Simulation summary

Task: estimate the r2SCAN, harmonic, at constant volume result for CoMnO₄ (space group Cmmm).
Answer: harmonic heat capacity at 298 K by r2SCAN 101.4 J/(mol K)

Task: estimate the PET-OMat, anharmonic (SCPH), at 300 K, on a structure that the potential relaxed and DFT didn't result for ThAsF (space group P4/nmm) (temperature: 300).
Answer: volume at 300 K by SCPH in a learned potential 20.35 Å³ per atom and vibrational entropy at 300 K by SCPH in a learned potential 108.3 J/(mol K)

Task: estimate the r2SCAN+D4, harmonic, at constant volume result for Li₄SeBr₂ (space group R3m).
Answer: harmonic heat capacity at 298 K by r2SCAN 156.1 J/(mol K)

Task: estimate the PBEsol, quasi-harmonic to first order, at constant pressure, with the electrons' part, if any result for half-Heusler LiCdP (space group F4̄3m).
Answer: heat capacity at constant pressure at 300 K by PBEsol 69.3 J/(mol K)

Task: estimate the GGA-PBEsol result for AlB2-type HfB₂ (space group P6/mmm).
Answer: mean linear thermal expansion coefficient at 300 K 4.733 10⁻⁶/K, mean Grüneisen parameter at 300 K 1.379, heat capacity at constant pressure at 300 K 48.30 J/(mol K) and entropy at 298.15 K 41.61 J/(mol K)
In experiments on it, the linear thermal expansion coefficient is 6.3 10⁻⁶/K (hexagonal), the heat capacity is 50.1 J/(mol K) and the standard entropy is 10.2 cal/(mol K) (298 K).

Task: estimate the PET-OMAD-S (machine-learned potential) result for IrO₂ (space group P4₂/mnm) (at 6 GPa).
Answer: lowest optical phonon at the zone centre (negative if imaginary) 144.7 cm⁻¹, mean linear thermal expansion coefficient at 300 K 1.853 10⁻⁶/K, mean Grüneisen parameter at 300 K 0.624, heat capacity at constant pressure at 300 K 50.97 J/(mol K) and entropy at 298.15 K 48.81 J/(mol K)
Measurements on IrO2 (P42/mnm) at ambient pressure find a linear thermal expansion coefficient of 3.8 10⁻⁶/K (in the basal plane, 300 K) and a heat capacity of 57.3 J/(mol K) (298 K). Measurements on IrO2 (tetragonal, P42/mnm) at ambient pressure find a standard entropy of 51 J/(mol K) (298 K).

Task: estimate the a learned potential, quasi-harmonic to first order, at constant pressure, on a structure that the potential relaxed and DFT didn't result for BaCu₄Sb₁₂ (space group Im3̄).
Answer: heat capacity at constant pressure at 300 K by a learned potential 423 J/(mol K)

Q: What does GGA-PBEsol give for YAg2 (space group I4/mmm)?
A: The lowest optical phonon at the zone centre (negative if imaginary) is 108.9 cm⁻¹, the mean linear thermal expansion coefficient at 300 K is 14.60 10⁻⁶/K, the thermal expansion coefficient across the c axis at 300 K is 15.87 10⁻⁶/K, the thermal expansion coefficient along the c axis at 300 K is 12.07 10⁻⁶/K, the mean Grüneisen parameter at 300 K is 1.919 and the heat capacity at constant pressure at 300 K is 75.60 J/(mol K).

Q: What does GGA-PBEsol give for CsCl-type LiAg (space group Pm-3m)?
A: The mean linear thermal expansion coefficient at 300 K is 31.78 10⁻⁶/K, the mean Grüneisen parameter at 300 K is 1.929, the heat capacity at constant pressure at 300 K is 47.36 J/(mol K) and the entropy at 298.15 K is 67.44 J/(mol K).

Q: What does self-consistent phonons (a learned potential corrected by r2SCAN, on DFT's structure as the potential relaxed it when warm) give for Ba2GaTaO6 (space group Fm-3m) (temperature: 300)?
A: The vibrational entropy at 300 K by SCPH in a potential corrected to r2SCAN is 222 J/(mol K) and the temperature from which it is stable by SCPH in a potential corrected to r2SCAN is 0.0 K.

Q: What does PET-OMAD-S (machine-learned potential) give for CaPb3S4 (space group Pm-3m)?
A: The mean linear thermal expansion coefficient at 300 K is 18.90 10⁻⁶/K, the mean Grüneisen parameter at 300 K is 1.941, the heat capacity at constant pressure at 300 K is 198.48 J/(mol K) and the entropy at 298.15 K is 331.44 J/(mol K).

Task: estimate the GGA-PBEsol result for AlB2-type TaB₂ (space group P6/mmm).
Answer: mean linear thermal expansion coefficient at 300 K 6.015 10⁻⁶/K, mean Grüneisen parameter at 300 K 1.885, heat capacity at constant pressure at 300 K 50.25 J/(mol K) and entropy at 298.15 K 47.37 J/(mol K)
Experimentally, TaB2 (P6/mmm) has a linear thermal expansion coefficient of 8.5 10⁻⁶/K, a heat capacity of 48.12 J/(mol K) (298.15 K) and a standard entropy of 44.4 J/(mol K) (298 K).